Computed values

When InGa2N3 (space group Cmc21) is calculated with r2SCANh, of the electrons alone, at long wavelengths, the birefringence is 0.028 and the refr. index is 2.393. We ran r2SCAN and r2SCAN+rVV10 on Zr₂SeS₃ (space group No. 12) and found that its optical dielectric constant is 8.37, its phonon contribution to the static permittivity is 23.4, its refr. index is 2.89, its birefringence is 0.994, its below-bandgap Fresnel reflectance is 0.236 and its αel is 24.7 Å³ per formula unit. When Cr₃FeIr₁₂ (space group No. 123) is calculated with r2SCAN + SOC, the E_MCA is -1.9 meV per magnetic atom. We ran r2SCAN on the (221) surface of ThZrGe2NbN7 (space group Cmm2) (remark: may be polar) and found that its surface energy per unit area is 1.34 J/m2. When RaSrPdO₂F₂ (space group No. 107) is calculated with r2SCAN, the DOS at the Fermi level (SOC included) is 0.20 per eV per atom. We ran r2SCAN on RbLi7Si2O8 (space group C2/m) and found that its E(VB) − E(VB−1) is 0.00 eV. When an iodine vacancy (V_I) in rhombohedral BiI₃ (space group No. 148) (μi fixed by the host's decomposition phases) is calculated with r2SCAN+rVV10 with HSE06 band edges (remark: further charges may be stable), the formation energy in the +1 charge state with the Fermi level at the valence band maximum is -0.53 eV, the formation energy in the 0 charge state with the Fermi level at the valence band maximum is 1.26 eV and the formation energy in the -1 charge state with the Fermi level at the valence band maximum is 2.83 eV. We ran r2SCAN on a (101)-oriented AgCu₂PSe₄ surface (space group No. 121) (terminated by a half layer of Ag over Se) and found that its surface energy per unit area is 0.31 J/m2. We ran PET-OMat-S (machine-learned potential) on RhPdO₂ delafossite (under uniaxial strain of -3% in the [11-20] direction) and found that its strain energy is 4.583 meV atom⁻¹ and its tension-positive uniaxial stress is -3.954 GPa. When Ba₂Sr₄As₃F₂ (space group No. 139) is calculated with r2SCAN+rVV10, the density of states at the Fermi level is 0.25 per eV per atom. We ran PET-OMat-S (machine-learned potential) on NaLi2PBr6 (space group R-3) and found that its E_f is -1.15 eV per atom. When ZnAl₂Te₄ (space group No. 111) is calculated with DD-r2SCANH, the calculated bandgap is 2.63 eV.